crystal & symmetry & theory & work of adhesion to Zn(0001) by r2SCAN+rVV10 [J/m²] & wetting ratio with Zn(0001) by r2SCAN+rVV10 \\
\hline
Hf3Ta2Ge3 & P63/mcm & r2SCAN+rVV10 & 2.54 & 2.131 \\